First-principles data

YAuC in P6$_3$/mmc by r²SCAN → net magnetic moment 0.00 μB/formula unit
In$_3$Al$_5$O$_{12}$ in Ia$\bar{3}$d by r²SCAN → total magnetic moment 0.00 μB per formula unit
TiCo in P4/nmm by GGA-PBE (remark: another spin order may be lower) → magnetic moment 1.20 μB/formula unit
RbScI$_3$ in P6$_3$/mmc by r2SCAN+rVV10 → net magnetic moment 0.00 μB per formula unit
2H-CuInO$_2$ by HSE → magnetic moment 0.00 μB per formula unit
Zr$_{32}$C$_{31}$ in Pm$\bar{3}$m by r²SCAN → magnetic moment 0.00 μB per formula unit
Mg$_7$Ni$_4$V$_3$O$_{16}$ in P2/m by HSE (remark: the magnetic order is undecided) → magnetic moment 3.0 μB/formula unit
TlRhZrS4 in C2/c by r2SCAN+rVV10 → total magnetic moment 0.00 μB per formula unit
KMgH$_2$(BH$_4$) in Cmcm by r²SCAN → net magnetic moment 0.00 μB per formula unit
tetragonal CsPb$_2$Cl$_5$ by r2SCAN+rVV10 → net moment 0.00 μB/formula unit
copper metaborate CuB₂O₄ by GGA-PBE (remark: in its own antiferromagnetic order) → magnetic moment 0.00 μB/formula unit
LaV$_2$B$_6$ in Immm by GGA-PBE → total magnetic moment 0.00 μB per formula unit